Computed values

r2SCAN+rVV10 gives cubic Li2CdGe [Fm-3m, #225] a magnetic moment of 0.00 μB per formula unit.